First-principles data

According to r2SCAN, tetragonal LaFeAsO(102) (top layer FeO, then As) has an on-site magnetic moment μ of the outermost Fe atoms of 2.90 μ_B.

At the r2SCAN level, the (010) surface of Y3Co3Al [Cmcm] (ending in 2 Y over Co) shows an on-site magnetic moment μ of the outermost Co atoms of 1.53 μ_B.

At the r2SCAN+rVV10 level, C$_{22}$H$_{34}$Co$_2$N$_2$O$_{20}$(100) [P-1] (top layer O (out of CO), then a half-occupied layer of H, CO, O, a half-occupied layer of H, H, C (out of CO) and C) shows an on-site magnetic moment μ of the outermost Co atoms of 2.58 μ_B.

According to r2SCAN+rVV10, C$_{22}$H$_{18}$CuLu$_2$N$_2$O$_{18}$(01-2) [P-1] (top layer 2 H, then H (out of HO), a half-occupied layer of C, O (out of HO), O and C$_3$H) has an on-site magnetic moment μ of the outermost Cu atoms of 0.67 μ_B.

According to r2SCAN, orthorhombic BaPuO$_3$(001) (top layer 2 O, then O) has an on-site magnetic moment μ of the outermost Pu atoms of 3.35 μ_B.

At the r2SCAN level, Heusler Ni$_2$MnSn(110) [Fm-3m] (top layer Ni$_2$MnSn, then Ni$_2$MnSn) shows an on-site magnetic moment μ of the outermost Mn atoms of 4.09 μ_B.

According to r2SCAN, CuGeF$_6$(111) [P-1] (top layer F, then 2 F) has an on-site magnetic moment μ of the outermost Cu atoms of 0.79 μ_B.

According to r2SCAN, the (01-11) surface of Ag2CrO2 [P-3m1] (ending in O over Ag) has an on-site magnetic moment μ of the outermost Cr atoms of 2.15 μ_B.

At the r2SCAN level, the monoclinic Ti5KSe8(20-1) surface [C2/m, No. 12] (top layer half a plane of K, then Se) shows an on-site magnetic moment μ of the outermost Ti atoms of 0.32 μ_B.

According to r2SCAN, GdV$_2$Al$_{20}$(110) [Fd-3m] (top layer a half-occupied layer of VAl, then 2 Al) has an on-site magnetic moment μ of the outermost Gd atoms of 7.10 μ_B.

At the r2SCAN level, AgRuO$_3$(10-14) [R-3] (top layer O, then O and RuO) shows an on-site magnetic moment μ of the outermost Ru atoms of 0.35 μ_B.

At the r2SCAN level, Ti$_3$Mn$_3$SiAs$_2$(10-10) [P-62m] (top layer Ti, then As) shows an on-site magnetic moment μ of the outermost Ti atoms of 1.18 μ_B and an on-site magnetic moment μ of the outermost Mn atoms of 3.58 μ_B.